We ran DFT-r2SCAN on CoGe3 in Cmce and found that its resistivity–mean free path product along the worst axis is 23.7 ×10⁻¹⁶ Ω m².
We ran DFT-r2SCAN on SrCaCu2O4 in Amm2 and found that its energy separation to the next valence band of the same spin is 0.34 eV.
When SrZnOS in Pnma is calculated with DFT-r2SCAN, the m*_DOS (electrons) is 0.30 m_e, the NC (300 K) is 4.1e+18 per cm³, the energy separation between the two lowest conduction bands is 0.83 eV, the hole effective mass is 1.3 m_e, the hole density-of-states effective mass is 1.9 m_e and the effective density of states at the valence band edge at 300 K is 6.5e+19 per cm³.
When CaB₂S₃O₁₃ in P2₁/m is calculated with DFT-r2SCAN, the effective hole mass parallel to b is 4.3 m_e and the m* of holes at 27° from the normal to (100) is 16 m_e.
We ran DFT-PBEsol on LaAl₂Si₂ in P3̄m1 ((0001) in-plane biaxial strain of +1%) and found that its DOS within ~0.2 eV of EF is 0.386 states/eV per atom, its total energy per atom referenced to zero strain is 1.580 meV/atom and its average in-plane stress (tensile positive) is 1.166 GPa.
When V₆RuPd in Pm3̄ is calculated with DFT (LDA), the DOS within ~0.2 eV of EF is 0.900 states/eV per atom.
We ran r²SCAN+U shifted to the HSE06 gap on Mg₂Ni(SeO₃)₂Cl₂ in C2/m and found that its nb(589 nm) is 1.82, its n (λ = 589 nm, E nearly ⊥ ab) is 1.82 and its refractive index at 589 nm in a direction 5° from the a axis is 1.92.
When interstitial Hf in HfZrO4 in P-1 is calculated with DFT-HSE06 (remark: further charges may be stable), the charge-state transition level (1+/0) referenced to the VBM is 4.64 eV and the donor ionization energy (1+/0) is 0.79 eV.
When La6PdAl2 in P-62m is calculated with DFT-r2SCAN, the g(EF) is 1.11 per eV per atom.
We ran DFT-r2SCAN on Y6Mg5Au in Cmmm and found that its elastic stiffness constant C11 is 102 GPa, its elastic stiffness constant C12 is 9.0 GPa, its elastic stiffness constant C13 is 36.8 GPa, its elastic stiffness constant C22 is 98.6 GPa, its elastic stiffness constant C23 is 40.0 GPa and its elastic stiffness constant C33 is 67.6 GPa.
We ran HISS on BiSb₃S₆ in Cm (1.5 GPa) and found that its calculated band gap is 1.05 eV.
We ran G0W0+BSE on CaGa₂SnO₆ in R3̄ and found that its index of refraction n at a wavelength of 589 nm accounting for electron-hole attraction is 1.924.
We ran r²SCAN+U on GaAl₂VO₆ in R3 and found that its electron effective mass m* is 23.00 m_e.
We ran r²SCAN+U shifted to the HSE06 gap on Li2Ni3AsO8 in R-3 and found that its index of refraction at 589 nm for light polarized perpendicular to the c-axis is 2.46 and its real part of the refractive index for E ∥ c at 589 nm is 2.61.
When Y₂PdPt₃Ga₂ in P3m1 is calculated with DFT-r2SCAN, the calculated band gap is 0.00 eV.
When Ti₄RuFe₃ in I4/mmm ((001) in-plane biaxial strain of -0.75%) is calculated with DFT-r2SCAN, the unit-cell parameter a is 4.178 Å, the c-axis lattice parameter is 23.92 Å, the density is 7.319 g/cc, the average nearest-neighbor distance is 2.559 Å, the smallest first-neighbour distance of iron is 2.548 Å and the first-shell Fe bond distance (max.) is 2.584 Å.